DFT-r2SCAN predicts that RbCuSe2 in Cmcm has a cell volume of 578.2 Å³ and a number of formula units Z of 4.
vdW-DF-C09 predicts that ZnSe (zinc monoselenide) has a cell volume of 185.7 Å³ and a number of atoms in the cell of 8.
DFT-r2SCAN gives Pt7Sn8WS8 in P1 a cell volume (24 atoms) of 473.3 Å³.
DFT (LDA) gives ScAuCdAl in F-43m a cell volume of 282.2 Å³ and a number of formula units Z of 4.
HSE06+D3 gives TlAlSe2 in I-4m2 a cell volume (8 atoms) of 199.1 Å³.
DFT-HSE06 predicts that KLaMo2O8 in C2/c has a cell volume (48 atoms) of 726.7 Å³.
DFT-r2SCAN predicts that PtCdF6 in R-3 has a cell volume (hexagonal axes) of 331.0 Å³ and a number of formula units Z of 3.
DFT-r2SCAN gives La3TiP5 in P6_3/mcm a cell volume (18 atoms) of 387.5 Å³.
DFT-r2SCAN gives Mg2ZrPt3 in P4/mmm a cell volume (Z = 1) of 98.48 Å³ and a volume per atom of 16.41 Å³.
MACE-MPA-0 (machine-learned potential) predicts that SnCd3Se2Te2 in C2/m has a cell volume of 436.6 Å³ and a number of atoms in the cell of 16.
DFT-PBEsol gives LaNiO2 in P4/mmm a cell volume (Z = 1) of 50.57 Å³.
r2SCAN+SOC gives hcp yttrium a cell volume of 67.02 Å³, a number of atoms in the cell of 2 and a volume per atom of 33.51 Å³.